Formula; Space group; Case; Method; Remark; Midgap formation energy [eV]
Ir2S3; Pbcn; N on S's site, site 4c at 0 0.55 0.25, in the growth that favours it most; r2SCAN with HSE06 band edges; -; 2.92
WO(P2O7); C2/m, No. 12; fluorine dopant on an oxygen site (F_O), 4i site at (0.01, 0, 0.76), under the growth conditions most favorable for the defect; r2SCAN+rVV10 with HSE06 band edges; "further charges may be stable; Its formation energy is below zero at every Fermi level, so either the crystal takes up this defect in bulk, or a competing phase that would limit it isn't listed"; -0.84
Pb3ZrTi2O9; Cm, No. 8; titanium vacancy (V_Ti), Wyckoff 2a (0.65, 0, 0.17), at the chemical potential limit that most favors the defect; r2SCAN with HSE06 band edges; further charges may be stable; 0.52
Bi3Ga5O12; Ia-3d, No. 230; gallium vacancy (V_Ga), 24d site (0.38, 0, 0.25), growth conditions most favorable to the defect; r2SCAN with HSE06 band edges; -; -0.35
HfI4; C2/c, No. 15; tellurium dopant on an iodine site (Te_I), 8f (0.17, 0.12, 0.37), growth conditions giving the lowest defect formation energy; r2SCAN+rVV10 with HSE06 band edges; -; 1.24
Y4Al2O9; P2_1/c, No. 14; magnesium dopant on an yttrium site (Mg_Y), crystallographic site 4e at (0.34, 0.13, 0.94), synthesis conditions most favoring the defect; r2SCAN with HSE06 band edges; further charges may be stable; 0.71
YSc2In3Se6; C2/m, No. 12; magnesium dopant on a scandium site (Mg_Sc), growth conditions most conducive to defect formation; r2SCAN+rVV10 with HSE06 band edges; -; -0.20
α-Si3N4; P31c; interstitial Si, in the growth that favours it most; r2SCAN with HSE06 band edges; -; 5.67
SrSc2O4; Pnma; Zr on Sc's site, site 4c at 0.08 0.25 0.89, in the growth that favours it most; r2SCAN with HSE06 band edges; further charges may be stable; -1.42
Ba(OH)I; Pnma, No. 62; samarium dopant on a barium site (Sm_Ba), growth conditions most conducive to defect formation; r2SCAN+rVV10 with HSE06 band edges; -; 1.39
CaGe4O9; C2, No. 5; hydrogen interstitial (H_i), growth conditions most conducive to defect formation; r2SCAN with HSE06 band edges; -; -0.01
CsPrS2; R-3m, No. 166; chlorine dopant on a sulfur site (Cl_S), growth conditions most conducive to defect formation; r2SCAN+rVV10 with HSE06 band edges; further charges may be stable; -0.36
Na3Tm2InSe6; C2/m; Tm vacancy, in the growth that favours it most; r2SCAN+rVV10 with HSE06 band edges; further charges may be stable; 1.87
BaMg3(CO3)4; R32, No. 155; barium vacancy (V_Ba), growth conditions most conducive to defect formation; r2SCAN with HSE06 band edges; further charges may be stable; -1.74
SbAsTeSe2; R3m; Ge on As's site, in the growth that favours it most; r2SCAN+rVV10 with HSE06 band edges; -; 0.21
KNaLaNbO5; P4/nmm; Pm on Na's site, in the growth that favours it most; r2SCAN with HSE06 band edges; -; -1.76
BiIn2GaS6; P2_1/m, No. 11; magnesium dopant on an indium site (Mg_In), crystallographic site 2e at (0.24, 0.25, 0.78), synthesis conditions most favoring the defect; r2SCAN+rVV10 with HSE06 band edges; further charges may be stable; 0.20